Within r2SCAN shifted to the HSE06 gap, monoclinic SmMoO4F in #14 (remark: 4f levels left out) is found to have an E_onset (direct absorption, α = 1/μm) of 5.44 eV, a theoretical offset of the absorption onset above the band gap of 0.11 eV, an E_onset (direct absorption, α = 10/μm) of 5.50 eV, an α_dir(589 nm) of 0.00 per μm and a photovoltaic efficiency limit of a 0.5 μm film from direct optical transitions of 0.0 %.
triclinic C14H11N2O11Tb in #2 was studied in r2SCAN+rVV10 shifted to the HSE06 gap (remark: 4f levels left out), where its E_onset (direct absorption, α = 1/μm) equals 3.93 eV, its theoretical offset of the absorption onset above the band gap equals 0.08 eV, its E_onset (direct absorption, α = 10/μm) equals 4.03 eV, its α_dir(589 nm) equals 0.00 per μm and its photovoltaic efficiency limit of a 0.5 μm film from direct optical transitions equals 0.1 %.
monoclinic caesium tin chloride was studied in r2SCAN+rVV10 shifted to the HSE06 gap, where its E_onset (direct absorption, α = 1/μm) equals 3.61 eV, its theoretical offset of the absorption onset above the band gap equals 0.00 eV, its E_onset (direct absorption, α = 10/μm) equals 3.91 eV, its α_dir(589 nm) equals 0.00 per μm and its photovoltaic efficiency limit of a 0.5 μm film from direct optical transitions equals 0.8 %.
Within r2SCAN+rVV10 shifted to the HSE06 gap, triclinic C8H16CuN8Pt in #2 is found to have an E_onset (direct absorption, α = 1/μm) of 5.02 eV, a theoretical offset of the absorption onset above the band gap of 1.08 eV, an E_onset (direct absorption, α = 10/μm) of 6.23 eV, an α_dir(589 nm) of 0.00 per μm and a photovoltaic efficiency limit of a 0.5 μm film from direct optical transitions of 0.0 %.
Within r2SCAN shifted to the HSE06 gap, monoclinic Na2Li2PbO4 in #12 is found to have an E_onset (direct absorption, α = 1/μm) of 3.12 eV, a theoretical offset of the absorption onset above the band gap of 0.24 eV, an E_onset (direct absorption, α = 10/μm) of 3.86 eV, an α_dir(589 nm) of 0.00 per μm and a photovoltaic efficiency limit of a 0.5 μm film from direct optical transitions of 3.2 %.
Within r2SCAN shifted to the HSE06 gap, triclinic LiBiCuO3 in #2 is found to have an E_onset (direct absorption, α = 1/μm) of 3.47 eV, a theoretical offset of the absorption onset above the band gap of 0.59 eV, an E_onset (direct absorption, α = 10/μm) of 3.53 eV, an α_dir(589 nm) of 0.00 per μm and a photovoltaic efficiency limit of a 0.5 μm film from direct optical transitions of 1.1 %.
rhombohedral FrIF6 in #148 was studied in r2SCAN shifted to the HSE06 gap+SOC, where its E_onset (direct absorption, α = 1/μm) equals 4.82 eV, its theoretical offset of the absorption onset above the band gap equals 0.00 eV, its E_onset (direct absorption, α = 10/μm) equals 4.82 eV, its α_dir(589 nm) equals 0.00 per μm and its photovoltaic efficiency limit of a 0.5 μm film from direct optical transitions equals 0.0 %.
tetragonal KTeOF3 in #86 was studied in r2SCAN shifted to the HSE06 gap, where its E_onset (direct absorption, α = 1/μm) equals 5.93 eV, its theoretical offset of the absorption onset above the band gap equals 0.20 eV, its E_onset (direct absorption, α = 10/μm) equals 6.15 eV, its α_dir(589 nm) equals 0.00 per μm and its photovoltaic efficiency limit of a 0.5 μm film from direct optical transitions equals 0.0 %.
Within r2SCAN+U+rVV10 shifted to the HSE06 gap, trigonal TlNiRhCl6 in #149 is found to have an E_onset (direct absorption, α = 1/μm) of 3.27 eV, a theoretical offset of the absorption onset above the band gap of 0.15 eV, an E_onset (direct absorption, α = 10/μm) of 3.33 eV, an α_dir(589 nm) of 0.00 per μm and a photovoltaic efficiency limit of a 0.5 μm film from direct optical transitions of 2.3 %.
rhombohedral CuFeF6 in #148 was studied in r2SCAN+U shifted to the HSE06 gap, where its E_onset (direct absorption, α = 1/μm) equals 3.22 eV, its theoretical offset of the absorption onset above the band gap equals 0.16 eV, its E_onset (direct absorption, α = 10/μm) equals 3.27 eV, its α_dir(589 nm) equals 0.00 per μm and its photovoltaic efficiency limit of a 0.5 μm film from direct optical transitions equals 2.6 %.
Cs2CdF4 in I4/mmm was studied in r2SCAN shifted to the HSE06 gap, where its E_onset (direct absorption, α = 1/μm) equals 7.16 eV, its theoretical offset of the absorption onset above the band gap equals 1.04 eV, its E_onset (direct absorption, α = 10/μm) equals 7.62 eV, its α_dir(589 nm) equals 0.00 per μm and its photovoltaic efficiency limit of a 0.5 μm film from direct optical transitions equals 0.0 %.
rhombohedral Rb4VF6 in #167 was studied in r2SCAN+U shifted to the HSE06 gap, where its E_onset (direct absorption, α = 1/μm) equals 4.09 eV, its theoretical offset of the absorption onset above the band gap equals 1.34 eV, its E_onset (direct absorption, α = 10/μm) equals 8.25 eV, its α_dir(589 nm) equals 0.00 per μm and its photovoltaic efficiency limit of a 0.5 μm film from direct optical transitions equals 0.2 %.
Within r2SCAN+rVV10 shifted to the HSE06 gap, monoclinic MgSbS2Cl in #12 is found to have an E_onset (direct absorption, α = 1/μm) of 3.00 eV, a theoretical offset of the absorption onset above the band gap of 0.25 eV, an E_onset (direct absorption, α = 10/μm) of 3.47 eV, an α_dir(589 nm) of 0.00 per μm and a photovoltaic efficiency limit of a 0.5 μm film from direct optical transitions of 4.3 %.
monoclinic FeUBr6 in #12 was studied in r2SCAN+U+rVV10 shifted to the HSE06 gap, where its E_onset (direct absorption, α = 1/μm) equals 3.77 eV, its theoretical offset of the absorption onset above the band gap equals 0.89 eV, its E_onset (direct absorption, α = 10/μm) equals 4.06 eV, its α_dir(589 nm) equals 0.00 per μm and its photovoltaic efficiency limit of a 0.5 μm film from direct optical transitions equals 1.4 %.
Within r2SCAN+U shifted to the HSE06 gap, trigonal Rb3BaMn2F9 in #164 is found to have an E_onset (direct absorption, α = 1/μm) of 6.49 eV, a theoretical offset of the absorption onset above the band gap of 1.77 eV, an E_onset (direct absorption, α = 10/μm) of 7.71 eV, an α_dir(589 nm) of 0.00 per μm and a photovoltaic efficiency limit of a 0.5 μm film from direct optical transitions of 0.0 %.
Within r2SCAN shifted to the HSE06 gap, orthorhombic Sm3Si2O8Cl in #62 (remark: 4f levels left out) is found to have an E_onset (direct absorption, α = 1/μm) of 6.81 eV, a theoretical offset of the absorption onset above the band gap of 0.73 eV, an E_onset (direct absorption, α = 10/μm) of 7.46 eV, an α_dir(589 nm) of 0.00 per μm and a photovoltaic efficiency limit of a 0.5 μm film from direct optical transitions of 0.0 %.